[r²SCAN] ZrGeO4 in I41/amd: computed E_gap = 5.0 eV